First-principles data

tetragonal Zr8Ni3Ge [P422] by DFT-r2SCAN → density 7.189 g cm⁻³, mean nearest-neighbour distance 2.707 Å, lattice constant a 6.570 Å, c-axis length 5.235 Å, ⟨d⟩ from the Ni site to its 10 NNs 2.747 Å